DFT results

DFT (r2SCAN) gives calcium silver fluoride (CaAgF4) (space group I41/a) a principal EFG component Vzz at the F site of 11.0 ×10²¹ V/m² and a quadrupole asymmetry parameter for fluorine of 0.24.
DFT (r2SCAN) predicts that LiUO6P (space group P-1) has a principal EFG component Vzz at the Li site of 0.104 ×10²¹ V/m², a quadrupole asymmetry parameter for lithium of 0.38, a Li quadrupolar coupling constant CQ (absolute value) of 0.101 MHz, a highest zero-field quadrupole resonance frequency of the Li nuclei of 0.052 MHz, a principal EFG component Vzz at the P site of 0.85 ×10²¹ V/m² and a quadrupole asymmetry parameter for phosphorus of 0.33.
r2SCAN+U predicts that alpha-CrSr2O4 (space group I4/mmm) has a principal EFG component Vzz at the Sr site of -3.10 ×10²¹ V/m², a quadrupole asymmetry parameter for strontium of 0.65, a Sr quadrupolar coupling constant CQ (absolute value) of 22.8 MHz, a highest zero-field quadrupole resonance frequency of the Sr nuclei of 3.67 MHz, a principal EFG component Vzz at the Cr site of -8.47 ×10²¹ V/m² and a quadrupole asymmetry parameter for chromium of 0.42.
DFT (r2SCAN) gives Mn2VGa (space group P4/mmm) a principal EFG component Vzz at the Mn site of -1.76 ×10²¹ V/m², a quadrupole asymmetry parameter for manganese of 0.26, a Mn quadrupolar coupling constant CQ (absolute value) of 14.0 MHz, a highest zero-field quadrupole resonance frequency of the Mn nuclei of 4.15 MHz, a principal EFG component Vzz at the V site of -0.74 ×10²¹ V/m² and a quadrupole asymmetry parameter for vanadium of 0.00.
DFT (r2SCAN) gives intermetallic LaSc2Ag2 (space group P4/mbm) a principal EFG component Vzz at the La site of 11.9 ×10²¹ V/m², a quadrupole asymmetry parameter for lanthanum of 0.00, a La quadrupolar coupling constant CQ (absolute value) of 59.4 MHz, a highest zero-field quadrupole resonance frequency of the La nuclei of 12.7 MHz, a principal EFG component Vzz at the Sc site of 2.21 ×10²¹ V/m² and a quadrupole asymmetry parameter for scandium of 0.04.
DFT (r2SCAN) predicts that intermetallic Ba2Au5Ga2 (space group P4/mmm) has a principal EFG component Vzz at the Ga site of 6.60 ×10²¹ V/m², a quadrupole asymmetry parameter for gallium of 0.00, a Ga quadrupolar coupling constant CQ (absolute value) of 27.3 MHz and a highest zero-field quadrupole resonance frequency of the Ga nuclei of 13.6 MHz.
r2SCAN+rVV10 gives Cs5NaCl6 (space group C2/m) a principal EFG component Vzz at the Na site of 0.168 ×10²¹ V/m², a quadrupole asymmetry parameter for sodium of 0.14, a Na quadrupolar coupling constant CQ (absolute value) of 0.422 MHz and a highest zero-field quadrupole resonance frequency of the Na nuclei of 0.212 MHz.
DFT (r2SCAN) gives hafnium titanium boride (HfTiB4) (space group P6/mmm) a principal EFG component Vzz at the Hf site of 11.4 ×10²¹ V/m², a quadrupole asymmetry parameter for hafnium of 0.00, a Hf quadrupolar coupling constant CQ (absolute value) of 932 MHz, a highest zero-field quadrupole resonance frequency of the Hf nuclei of 200 MHz, a principal EFG component Vzz at the Ti site of 1.64 ×10²¹ V/m² and a quadrupole asymmetry parameter for titanium of 0.00.
DFT (r2SCAN) predicts that FeRh5Zn4 (space group P4/mmm) has a principal EFG component Vzz at the Fe site of 0.85 ×10²¹ V/m² and a quadrupole asymmetry parameter for iron of 0.00.
DFT (r2SCAN) gives Ba4RhAg2 (space group C2/m) a principal EFG component Vzz at the Rh site of -4.01 ×10²¹ V/m², a quadrupole asymmetry parameter for rhodium of 0.48, a principal EFG component Vzz at the Ag site of 6.14 ×10²¹ V/m² and a quadrupole asymmetry parameter for silver of 0.06.
DFT (r2SCAN) predicts that Rb2CeU3O12 (space group R-3m) has a principal EFG component Vzz at the U site of 13.4 ×10²¹ V/m² and a quadrupole asymmetry parameter for uranium of 0.87.
DFT (r2SCAN) gives L12 Tl3U a principal EFG component Vzz at the Tl site of 34.8 ×10²¹ V/m² and a quadrupole asymmetry parameter for thallium of 0.01.